Calculated properties

| Formula | Space group | Theory | Result |
|---|---|---|---|
| iridium heptafluoride | Aea2, No. 41 | r2SCAN meta-GGA | unit cell volume (Z = 4) 472.6 Å³; volume per atom 14.77 Å³ |
| Ag2GeTe4Zn | I-4, No. 82 | r2SCAN meta-GGA | cell volume V 488.6 Å³; number of formula units Z 2 |
| Hg4SSe2Te | P-4m2, No. 115 | GAM | volume of the unit cell (8 atoms) 265.4 Å³ |
| CaCu2Se4Si | I-42m, No. 121 | r2SCAN meta-GGA | unit cell volume (16 atoms) 369.4 Å³ |